Computed values

crystal, method, PCE [%]
cadmium in a 1000 nm film of Ga14In22N36 with a doping density of 1×10^17 cm^-3, VASP (HSE06 on PBE+U geometries), 13.8